cadmium pyrophosphate [P-1, triclinic] was studied in r2SCAN, where its hole mass (at 6° from [110]) equals 1.7 m_e, its hole mass (at 6° from [1−10]) equals 3.1 m_e and its hole mass (at 3° from the normal to the ab plane) equals 14 m_e.